Calculated properties

With SevenNet-l3i5 (machine-learned potential), we obtain for FeNiF6 [R-3] a unit cell volume (hexagonal axes) of 306.0 Å³, a number of atoms in the cell of 24 and a volume per atom of 12.75 Å³. With DFT-r2SCAN, we obtain for BaIrAl3 [Imma] a unit cell volume of 444.8 Å³, a number of atoms in the cell of 20 and a volume per atom of 22.24 Å³. Calculations on PbSi7C3Ge5 [R3m, rhombohedral] with PET-MAD-S 1.6 (machine-learned potential) yield a volume of the unit cell (hexagonal axes, Z = 3) of 867.1 Å³ and a volume per atom of 18.06 Å³. Calculations on Zr5Si2Bi [I4/mcm, tetragonal] with DFT-r2SCAN yield a unit cell volume (32 atoms) of 661.1 Å³. With r²SCAN+U, we obtain for MnSeO3 [Pnma, orthorhombic] a volume of the conventional unit cell (Z = 4) of 248.4 Å³. Calculations on CrMn2O6 [P1, triclinic] with r²SCAN+U yield a unit cell volume of 176.2 Å³ and a number of formula units Z of 2. Calculations on Cu4KAsTe [R3m, rhombohedral] with HSE06+D3 yield a cell volume (hexagonal axes, Z = 3) of 381.4 Å³. With PBE+D3(BJ), we obtain for zincblende ZnTe a unit cell volume of 228.9 Å³, a number of formula units Z of 4 and a volume per atom of 28.61 Å³. With DFT-r2SCAN, we obtain for W2BaK2O8 [R-3m, rhombohedral] a unit cell volume (hexagonal axes, Z = 3) of 675.7 Å³. With r²SCAN+rVV10, we obtain for TlLuSe2 [R-3m] a cell volume V (hexagonal axes) of 330.8 Å³, a number of formula units Z of 3 and a volume per atom of 27.57 Å³. With DFT-r2SCAN, we obtain for ThIrGe [P63/mmc] a unit-cell volume of 127.9 Å³ and a number of formula units Z of 2. With DFT-r2SCAN, we obtain for Ti3TaMn4 [C2/m] a unit cell volume of 425.2 Å³ and a number of atoms in the cell of 32. Calculations on PdSr2O3 [Immm, orthorhombic] with DFT-HSE06 yield a unit cell volume (12 atoms) of 180.1 Å³ and a volume per atom of 15.01 Å³. Calculations on Al3PtCo2 [P4/mmm, tetragonal] with DFT-r2SCAN yield a unit cell volume of 73.92 Å³ and a number of atoms in the cell of 6. With r²SCAN+rVV10, we obtain for C22H34Co2N2O20 [P-1, triclinic] a conventional cell volume (80 atoms) of 691.2 Å³ and a volume per atom of 8.640 Å³. With PET-OMat-S (machine-learned potential), we obtain for GaAl2Sb3 [P3m1] a cell volume (Z = 1) of 180.9 Å³. Calculations on HgBiO2Cl [Pnma, orthorhombic] with r²SCAN+rVV10 yield a conventional cell volume of 411.0 Å³, a number of atoms in the cell of 20 and a volume per atom of 20.55 Å³. With DFT-PBEsol, we obtain for AlGaNa2O4 [I-4, tetragonal] a volume of the unit cell of 201.7 Å³ and a number of formula units Z of 2. Calculations on MnSc6GeN [F-43m, cubic] with PET-OMat-S (machine-learned potential) yield a unit cell volume (36 atoms) of 677.4 Å³ and a volume per atom of 18.82 Å³. Calculations on ZnHgTe2 [P3m1, trigonal] with DFT (LDA) yield a unit-cell volume of 122.1 Å³ and a number of formula units Z of 1. Calculations on orthorhombic VGdO3 with r²SCAN+U yield a unit-cell volume (20 atoms) of 230.6 Å³. With DFT (LDA), we obtain for COTe [R3m, rhombohedral] a conventional cell volume (hexagonal axes, Z = 3) of 210.7 Å³. Calculations on Sr2NaSb [Fm-3m, cubic] with r²SCAN+rVV10 yield a cell volume V of 542.2 Å³ and a number of formula units Z of 4. With MACE-MPA-0 (machine-learned potential), we obtain for PbNbO3 [Pm-3m] a conventional cell volume (5 atoms) of 69.76 Å³. With DFT-r2SCAN, we obtain for V2CN [Amm2, orthorhombic] a cell volume V of 227.7 Å³, a number of atoms in the cell of 24 and a volume per atom of 9.489 Å³. Calculations on TiZrC [R3m, rhombohedral] with DFT-PBE yield a unit cell volume (hexagonal axes, 9 atoms) of 137.0 Å³. With r²SCAN+D3(BJ)-ATM+SOC, we obtain for Ga2BAs3 [P3m1, trigonal] a unit cell volume (6 atoms) of 117.0 Å³ and a volume per atom of 19.50 Å³. Calculations on Cd2HgS2Se [P3m1, trigonal] with Stillinger-Weber (force field) yield a cell volume (Z = 1) of 155.3 Å³ and a volume per atom of 25.89 Å³. Calculations on C5RuSe5 [C2/c, monoclinic] with r²SCAN+rVV10 yield a volume of the conventional unit cell (Z = 4) of 1117 Å³ and a volume per atom of 25.39 Å³. Calculations on cubic ReO3 [Pm-3m] with MACE-MPA-0 (machine-learned potential) yield a unit cell volume (Z = 1) of 54.47 Å³ and a volume per atom of 13.62 Å³. With DFT-r2SCAN, we obtain for Fe2CsO4 [I-4, tetragonal] a volume of the unit cell (Z = 2) of 267.0 Å³. Calculations on Hf2CO [P4/nmm] with SevenNet-0 (machine-learned potential) yield a volume of the unit cell of 96.84 Å³, a number of atoms in the cell of 8 and a volume per atom of 12.11 Å³.